1. tetragonal CaCuAsF in P4/nmm, #129: HSE06 (remark: doubtful: it includes the strain energy of another functional's geometry) formation energy -1.8 eV per atom
2. AgCuTlInS4 in I-4: r2SCAN formation energy -0.5 eV per atom
3. hexagonal Sc₃SeS₂ in P6₃/mmc, #194: r2SCAN formation energy -2.0 eV per atom
4. rhombohedral Ca₂PtNiO₆ in R3̄, #148: PBEsol formation energy -1.6 eV per atom
5. KNd2CuS4 in Cmcm: HSE06 formation energy -1.8 eV per atom
6. rhombohedral RbLuS₂ in R3̄m, #166: r²SCAN+rVV10 formation energy -2.1 eV per atom
7. tetragonal Sn₂PbSi in I4̄2d, #122: SevenNet-l3i5 (machine-learned potential) formation energy 0.2 eV per atom
8. triclinic ZrAuCl₆ in P1̄, #2: HSE06+D3(BJ) formation energy -1.3 eV per atom
9. Ba4PtTi3O12 in P3m1: r2SCAN formation energy -3.0 eV per atom
10. Ca2LaAl6 in P6/mmm: r2SCAN formation energy -0.3 eV per atom
11. tetragonal Cu₄Al in I4/m, #87: LAK (remark: doubtful: it includes the strain energy of another functional's geometry) formation energy -0.1 eV per atom
12. rhombohedral KErO₂ in R3̄m, #166: r2SCAN formation energy -3.1 eV per atom